Simulation summary

LDA run on MgLaCuP2 (P3m1) finished: cell volume V = 97.73 Å³, number of formula units Z = 1
PBEsol run on TiPt4Al (Cmmm) finished: cell volume V = 177.6 Å³, number of formula units Z = 2, volume per atom = 14.80 Å³
PBEsol run on BaAu2GaAl (P4/nmm) finished: cell volume V = 221.0 Å³, number of formula units Z = 2
HSE06 run on Al3TiRh4 (P4/mmm) finished: cell volume V = 107.8 Å³, number of formula units Z = 1, volume per atom = 13.47 Å³
r2SCAN run on Fe2Ni2ZnB4 (Immm) finished: cell volume V = 155.5 Å³, number of formula units Z = 2
r2SCAN run on HoNiPb5 (C2/m) finished: cell volume V (Z = 20) = 3745 Å³
PET-OMAD-S (machine-learned potential) run on CdZn2S3 (I-4m2) finished: cell volume V = 251.2 Å³, number of formula units Z = 2, volume per atom = 20.93 Å³
r2SCAN+rVV10 run on Cu4Co3IrTe8 (R-3m) finished: cell volume V (hexagonal axes) = 1154 Å³, number of formula units Z = 3, volume per atom = 24.04 Å³
PET-OMAD-S (machine-learned potential) run on Cd2SSe (Pmmn) finished: cell volume V = 168.3 Å³, number of formula units Z = 2, volume per atom = 21.04 Å³
PBEsol+D3(BJ)-ATM+SOC run on Al4P2AsSb (Pmm2) finished: cell volume V (8 atoms) = 179.5 Å³, volume per atom = 22.44 Å³
r2SCAN+U run on Mg30ZnCoO32 (P4/mmm) finished: cell volume V = 596.5 Å³, number of formula units Z = 1
r2SCAN run on Hf3Zr3TcBi2 (P-62m) finished: cell volume V (9 atoms) = 201.2 Å³, volume per atom = 22.35 Å³
r2SCAN run on Ba4PbBiO8 (C2/m) finished: cell volume V (Z = 2) = 507.1 Å³
r2SCAN run on AgPbCl3 (Pm) finished: cell volume V (5 atoms) = 162.8 Å³
revTPSS run on AlTaO4 (P-4m2) finished: cell volume V = 59.27 Å³, number of formula units Z = 1
PBEsol run on InS (Pnnm) (remark: doubtful: it relaxed to a cell whose proportions differ from the given one's by over 8%) finished: cell volume V (Z = 4) = 183.9 Å³
r2SCAN+rVV10 run on ClOF3 (P21/m) finished: cell volume V (10 atoms) = 140.4 Å³, volume per atom = 14.04 Å³
PBE run on Mo6SbSe8 (R-3) finished: cell volume V (hexagonal axes, Z = 3) = 964.4 Å³
rev-vdW-DF2 run on GeAs2S2Te2 (R3m) finished: cell volume V (hexagonal axes, 21 atoms) = 499.0 Å³
PET-MAD-S 1.6+D3(BJ) (machine-learned potential) run on MgCdSn2F12 (I4/mmm) finished: cell volume V = 560.2 Å³, number of formula units Z = 2
PBEsol run on NaLi3B2F10 (C2/m) finished: cell volume V = 351.3 Å³, number of formula units Z = 2, volume per atom = 10.98 Å³
r2SCAN+U run on LiMnBO3 (P-6) finished: cell volume V (18 atoms) = 181.1 Å³, volume per atom = 10.06 Å³
HSE06 run on Na2YAgI2Br4 (P1) finished: cell volume V = 343.9 Å³, number of formula units Z = 1
r2SCAN+rVV10 run on Sr2Y3Te6 (C2/m) finished: cell volume V (Z = 2) = 748.7 Å³
PET-OMAD-S (machine-learned potential) run on Ca4Zn (I4/mmm) finished: cell volume V (Z = 2) = 335.5 Å³
PBEsol run on MgYScHfO6 (R3) finished: cell volume V (hexagonal axes) = 360.9 Å³, number of formula units Z = 3
MACE-MPA-0 (machine-learned potential) run on TiVC2 (P4/mmm) finished: cell volume V (4 atoms) = 37.94 Å³, volume per atom = 9.484 Å³
PET-OMat-S (machine-learned potential) run on Nb3Pd (Pm-3n) finished: cell volume V = 140.7 Å³, number of atoms in the cell = 8, volume per atom = 17.59 Å³
r2SCAN run on Hf3Ni3Zn3H2 (P-62m) finished: cell volume V = 139.5 Å³, number of atoms in the cell = 11, volume per atom = 12.68 Å³
r2SCAN run on SrPd2As (Pnma) finished: cell volume V (Z = 4) = 320.0 Å³
PBEsol run on V3Mo (P4/mmm) finished: cell volume V = 53.99 Å³, number of formula units Z = 1, volume per atom = 13.50 Å³
PET-OMat-S (machine-learned potential) run on TiFe2Pb (Fm-3m) finished: cell volume V = 231.5 Å³, number of atoms in the cell = 16